Calculated properties

## orthorhombic Ga2TiO4Se in Ibam
r²SCAN+U+rVV10 results
E_f: -2.24 eV atom⁻¹

## orthorhombic Cu4Au3 in Immm
r2SCAN meta-GGA results
N(EF): 0.28 per eV per atom

## tetragonal ThSi2 in I4_1/amd
r2SCAN meta-GGA results
bulk resistivity times mean free path along the axis where the product is largest: 11.2 ×10⁻¹⁶ Ω m²

## orthorhombic Ca2SnO4 in Pbam, temperature: 300, grain: 20
r2SCAN meta-GGA results
largest eigenvalue of κ_lat (r2SCAN, phonon BTE, T = 300 K): 17.01 W m⁻¹ K⁻¹
r2SCAN-BTE orientationally averaged lattice thermal conductivity at room temperature in the isotopically pure limit: 11.64 W m⁻¹ K⁻¹
four-phonon scattering fraction for heat-carrying modes at room temperature from the Boltzmann transport equation with r2SCAN: 5.3 %
phonon mean free path at which the normalized cumulative κL reaches 0.5 (BTE with r2SCAN, T = 300 K): 33.5 nm
κ_lat along the a axis at room temperature from the phonon Boltzmann equation in r2SCAN: 8.70 W m⁻¹ K⁻¹
BTE-calculated b-direction phonon thermal conductivity κph at room temperature in r2SCAN: 8.64 W m⁻¹ K⁻¹

## rhombohedral CaCo(SeO4)2 in R-3
r²SCAN+U results
magnetization: 0.24 T

## Ag4TeO5 in I4/m, holes
r²SCAN+SOC results
remark: The undoped crystal's own electrons and holes change the coefficient by 10 μV/K or more up to 10¹⁹ per cm³ at 300 K, up to 10²¹ at 600 K and up to 10²¹ at 900 K, and the second set's often at heavier doping and lower temperature too. Those values, of which some even have their sign reversed, hang on the gap, and on giving electrons and holes the same relaxation time. r2SCAN usually makes a gap too narrow. HSE06 gives these bands a gap of 0.86 eV
S (600 K, doping 1e+18 cm⁻³): -120 μV/K
S (600 K, doping 1e+19 cm⁻³): -111 μV/K
S (600 K, doping 1e+20 cm⁻³): 44 μV/K
S (600 K, doping 1e+21 cm⁻³): 214 μV/K

## triclinic AgSb2F12 in P-1, Sb 3d5/2
HSE06 hybrid DFT results
binding energy with respect to the top of the valence band: 524.84 eV

## monoclinic ZrPd2Pt8 in C2/m
r2SCAN meta-GGA results
N(EF): 1.14 per eV per atom

## triclinic CrSnSe2 in P1
r2SCAN meta-GGA results
Cr–Se nearest-neighbor distance: 2.53 Å
Sn–Se nearest-neighbor distance: 2.66 Å

## Ta3NbO6 in P-1, (100) surface
r2SCAN meta-GGA results
surface energy σ: 1.09 J/m2

## monoclinic Hf2NiGe in P2_1/m
r2SCAN meta-GGA results
Hf 5d partial density of states at the Fermi level per eV per Hf atom: 0.80
Ni 3d partial density of states at the Fermi level per eV per Ni atom: 0.45
Ge 4s partial density of states at the Fermi level per eV per Ge atom: 0.013
Ge 4p partial density of states at the Fermi level per eV per Ge atom: 0.18

## orthorhombic Rb2TiSb2 in Ibam
HSE06 hybrid DFT results
calculated VBM–CBM gap: 0.67 eV

## monoclinic CsCdAsSe3 in P2_1/c
r²SCAN+rVV10 results
number of 4p electrons per arsenic atom in filled states: 3.0
number of 4p electrons per selenium atom in filled states: 4.8
normalized first moment of the occupied Se 4p projected density of states about the VBM: -1.76 eV

## TlPrP2Se6 in P21/c
r²SCAN+rVV10 results
me* (DOS): 3.0 m0
CB effective density of states at room temperature: 1.3e+20 cm^-3
energy of the next conduction band above the lowest one: 0.00 eV
hole effective mass mp*: 1.7 m0
hole DOS effective mass: 2.2 m0
Nv at room temperature: 8.4e+19 cm^-3

## Ca3N2 in Ia-3
r2SCAN meta-GGA results
phonon cutoff frequency: 518 1/cm
highest zone-centre LO frequency: 518 1/cm
average phonon frequency: 273 1/cm
θD (from mean phonon frequency): 523 K
largest gap in the vibrational density of states (VDOS): 0 1/cm
zero-point energy (ZPE): 50.7 meV/atom

## monoclinic Na2C3O2 in C2/c
r2SCAN meta-GGA results
single-crystal elastic constant C46: 2.8 GPa